r2SCAN run on BaPdAs (P-6m2) finished: unit cell volume (3 atoms) = 78.63 Å³
PBEsol run on Na₂PdC₂ (#164) finished: volume of the unit cell = 89.16 Å³, number of formula units Z = 1, volume per atom = 17.83 Å³
PBEsol run on MgAl (#47) finished: unit cell volume (2 atoms) = 37.79 Å³
HSE06+D3 run on SeOBr2 (P-1) finished: cell volume = 219.0 Å³, number of atoms in the cell = 8
r²SCAN+D3(BJ)-ATM run on AlGaB₁₀N₁₀As₂ (#1) finished: unit cell volume = 299.6 Å³, number of atoms in the cell = 24
r2SCAN run on Al₅Nb₃O₁₂ (#165) finished: unit cell volume = 397.2 Å³, number of formula units Z = 2
r²SCAN+rVV10 run on HgCl (I4/mmm) finished: conventional cell volume (8 atoms) = 214.3 Å³, volume per atom = 26.79 Å³
PBEsol run on BaCdSe₂O₈ (#2) finished: conventional cell volume = 174.2 Å³, number of formula units Z = 1
MACE-MPA-0 (machine-learned potential) run on Hf₂ZrNi₄As₄ (#121) finished: unit cell volume = 378.6 Å³, number of atoms in the cell = 22
PBEsol run on CaGe2O5 (P-1) finished: volume of the conventional unit cell = 182.1 Å³, number of formula units Z = 2
HSE06 run on RaAlInTe₄ (#23) finished: unit cell volume (14 atoms) = 540.8 Å³, volume per atom = 38.63 Å³
r2SCAN run on CoV₂Se₄ (#12) finished: unit cell volume = 264.5 Å³, number of atoms in the cell = 14
r²SCAN+rVV10 run on Pt₄Te₇ (#156) finished: cell volume V (11 atoms) = 296.7 Å³
BEEF-vdW run on Rh2ZnGa (P4/mmm) finished: cell volume (4 atoms) = 56.13 Å³
r²SCAN+rVV10 run on Ge₂ICl₃ (#11) finished: volume of the unit cell = 339.4 Å³, number of formula units Z = 2
PBEsol run on TiTaC2 (R-3m) finished: cell volume (hexagonal axes, 12 atoms) = 125.7 Å³
LDA run on VZn₃ (#221) finished: conventional cell volume (Z = 1) = 51.59 Å³
PBEsol run on Mg₃ZnGa₂P₂N₈ (#1) finished: unit cell volume (16 atoms) = 174.3 Å³, volume per atom = 10.89 Å³
r2SCAN run on MnFeAl (#62) finished: volume of the unit cell = 155.8 Å³, number of atoms in the cell = 12
r2SCAN run on TaRh₆Ga₅ (#65) finished: unit cell volume = 336.0 Å³, number of atoms in the cell = 24
HISS run on HfLi2Au2Hg (Cm) finished: volume of the conventional unit cell (12 atoms) = 214.3 Å³
r2SCAN run on TiNbSi4 (Amm2) finished: cell volume V = 174.3 Å³, number of formula units Z = 2
PET-OMAD-S+D3(BJ) (machine-learned potential) run on InGaSb₂ (#156) finished: unit-cell volume = 121.5 Å³, number of formula units Z = 1
r2SCAN run on Sc₃SiC₃ (#186) finished: volume of the unit cell (14 atoms) = 189.0 Å³